First-principles data

## Y2Ga3Si (Pmm2)
r2SCAN results
number of 3p electrons per silicon atom in filled states: 2.9
EF-referenced center of mass of the occupied Si 3p partial DOS: -3.65 eV

## Aurivillius-phase La2Bi2Ti3O12
r2SCAN results
atomic volume: 12.7 Å3/atom

## C7H2F4N2O (P21/c)
r2SCAN + spin-orbit coupling results
valence-band spin splitting: 0.00 meV
valence-band linear Rashba/Dresselhaus spin-splitting coefficient: 0.00 eV Å
spin-splitting energy ΔE (CB): 0.00 meV
spin-splitting coefficient α for conduction electrons: 0.00 eV Å

## C6H5N2O6Rb (P21/c)
r2SCAN results
bandgap (r2SCAN, SOC not included): 2.19 eV